First-principles data

Compound, Symmetry, Method, Remark, Electrical conductivity per relaxation time σ/τ of the undoped material in its most conductive direction at 600 K [×10¹⁸ per Ω m s], Electrical conductivity per relaxation time σ/τ of the undoped material in its most conductive direction at 900 K [×10¹⁸ per Ω m s], "σ/τ (no doping, second principal direction, T = 600 K) [×10¹⁸ per Ω m s]", "σ/τ (no doping, second principal direction, T = 900 K) [×10¹⁸ per Ω m s]", "σ/τ (no doping, third principal direction, T = 600 K) [×10¹⁸ per Ω m s]", "σ/τ (no doping, third principal direction, T = 900 K) [×10¹⁸ per Ω m s]"
Cu2Nb8O21, "C2/m, No. 12", r²SCAN + SOC, "The undoped crystal's own electrons and holes change the coefficient by 10 μV/K or more up to 10¹⁸ per cm³ at 600 K and up to 10¹⁹ at 900 K, and the second set's often at heavier doping and lower temperature too. Those values, of which some even have their sign reversed, hang on the gap, and on giving electrons and holes the same relaxation time. r2SCAN usually makes a gap too narrow. HSE06 gives these bands a gap of 2.09 eV; The holes are so heavy that they may hop rather than move in bands, which the calculation assumes", 0.00096, 0.029, 0.00057, 0.019, 0.00056, 0.018